Crystal & Symmetry & Functional & Remark & Result \\
\hline
Hf-Ga compound Hf$_{2}$Ga$_{5}$ & P4/mbm, no. 127 & DFT (r2SCAN) & - & unit cell volume (Z = 2) 256.3 Å³; volume per atom 18.31 Å³ \\
bismuth gallium chloride (BiGaCl) & P$\bar{1}$, no. 2 & r2SCAN+rVV10 & - & unit cell volume (Z = 2) 177.8 Å³; volume per atom 29.63 Å³ \\
cesium neptunium vanadium selenide (Cs$_{2}$Np$_{2}$VSe$_{6}$) & C2/m, no. 12 & r2SCAN+rVV10 & - & unit cell volume 717.9 Å³; number of formula units Z 2 \\
CaAc2S4 & I-42d & DFT (r2SCAN) & - & unit cell volume 714.3 Å³; number of formula units Z 4 \\
strontium magnesium cadmium arsenide (Sr$_{7}$Mg$_{5}$Cd$_{12}$As$_{16}$) & P$\bar{3}$m1, no. 164 & r2SCAN+rVV10 & - & unit cell volume 994.8 Å³; number of formula units Z 1; volume per atom 24.87 Å³ \\
L12 ZrPt$_{3}$ & - & DFT (LDA) & - & unit cell volume 62.57 Å³; number of formula units Z 1 \\
La6InSn3 & Pmm2 & PET-MAD-S 1.6 (machine-learned potential) & - & unit cell volume (Z = 1) 322.6 Å³ \\
SrMn2Sb2 & P-3m1 & DFT (PBEsol) & not the ground state & unit cell volume 122.9 Å³; number of formula units Z 1; volume per atom 24.57 Å³ \\
Mg$_{3}$GeC$_{2}$N$_{6}$ & C2/m, no. 12 & DFT (PBEsol) & - & unit cell volume 279.3 Å³; number of atoms in the cell 24 \\
Hg-Fe-Rh-Al compound HgFeRh$_{4}$Al$_{2}$ & P4/mmm, no. 123 & DFT (r2SCAN) & - & unit cell volume (8 atoms) 113.7 Å³; volume per atom 14.22 Å³ \\
copper telluride (Cu$_{2}$Te) & Fm$\bar{3}$m, no. 225 & DFT (PBE) & - & unit cell volume 235.4 Å³; number of formula units Z 4 \\
silver barium oxide (Ag$_{2}$BaO$_{2}$) & I4$_{1}$/amd, no. 141 & DFT (PBE) & - & unit cell volume (Z = 4) 385.4 Å³ \\